First-principles data

CaAgGe2 (P21/m)
functional: DFT-r2SCAN
Fermi-level density of states: 0.24 per eV per atom

Rb4KPd3F12 (Im-3m)
functional: DFT-r2SCAN
Fermi-level density of states: 0.34 per eV per atom

Sr3In3Sn (C2/m)
functional: DFT-r2SCAN
Fermi-level density of states: 0.42 per eV per atom

HfCu4Al8 (I4/mmm)
functional: DFT-r2SCAN
Fermi-level density of states: 0.27 per eV per atom

Co3NiSi8 (Pm-3m)
functional: DFT-r2SCAN
Fermi-level density of states: 0.26 per eV per atom

Sc6Ni2Rh (Immm)
functional: DFT-r2SCAN
Fermi-level density of states: 0.85 per eV per atom

La8Co3Pd2 (C2/m)
functional: DFT-r2SCAN
Fermi-level density of states: 0.79 per eV per atom

Ba2MgIn2 (C2/m)
functional: DFT-r2SCAN
Fermi-level density of states: 0.69 per eV per atom

Ag7As (Fm-3m)
functional: DFT-r2SCAN
Fermi-level density of states: 0.23 per eV per atom

TaNi14Cu (P4/mmm)
functional: DFT-r2SCAN
Fermi-level density of states: 1.12 per eV per atom

Y4InGe3 (Pmm2)
functional: DFT-r2SCAN
Fermi-level density of states: 0.52 per eV per atom

BaCuSnSb (Cmcm)
functional: r2SCAN+rVV10
Fermi-level density of states: 0.37 per eV per atom

La5Ru2Pd (I4/mcm)
functional: DFT-r2SCAN
Fermi-level density of states: 0.68 per eV per atom

La2CuRhO6 (P21/m)
functional: r2SCAN+U
Fermi-level density of states: 0.19 per eV per atom

Heusler LiNi2Sn
functional: DFT-r2SCAN
Fermi-level density of states: 0.57 per eV per atom

WCoNi4 (C2/m)
functional: DFT-r2SCAN
Fermi-level density of states: 0.61 per eV per atom

Pd5Pt2Ga3 (C2/m)
functional: DFT-r2SCAN
Fermi-level density of states: 0.28 per eV per atom

Nb2NiP (P21/m)
functional: DFT-r2SCAN
Fermi-level density of states: 0.53 per eV per atom

VFe2Rh3 (Cmmm)
functional: DFT-r2SCAN
Fermi-level density of states: 0.69 per eV per atom

YSc5Ni4 (P4/mmm)
functional: DFT-r2SCAN
Fermi-level density of states: 0.87 per eV per atom

CoFeTi4S8 (P-1)
functional: DFT-r2SCAN
Fermi-level density of states: 0.40 per eV per atom

Fe5As (Cmmm)
functional: DFT-r2SCAN
Fermi-level density of states: 0.66 per eV per atom

Sc3NiRh2 (P4/mmm)
functional: DFT-r2SCAN
Fermi-level density of states: 0.48 per eV per atom

K3Ba2CeO6 (C2/m)
functional: DFT-r2SCAN
Fermi-level density of states: 0.89 per eV per atom

AgTe2Se3 (Immm)
functional: r2SCAN+rVV10
Fermi-level density of states: 0.41 per eV per atom

LiRh2Zn3 (Cmmm)
functional: DFT-r2SCAN
Fermi-level density of states: 0.25 per eV per atom

Sc5RuAu4 (P4/mmm)
functional: DFT-r2SCAN
Fermi-level density of states: 0.59 per eV per atom

NdNiGa (Pnma)
functional: DFT-r2SCAN
Fermi-level density of states: 0.63 per eV per atom

Mg2ZrPd (F-43m)
functional: DFT-r2SCAN
Fermi-level density of states: 0.16 per eV per atom

Ba3SrRh2O9 (P-3m1)
functional: DFT-r2SCAN
Fermi-level density of states: 0.22 per eV per atom

Ni5Cu2Sb (I4/mmm)
functional: DFT-r2SCAN
Fermi-level density of states: 0.63 per eV per atom

SmNiZn (P-62m)
functional: DFT-r2SCAN
Fermi-level density of states: 0.67 per eV per atom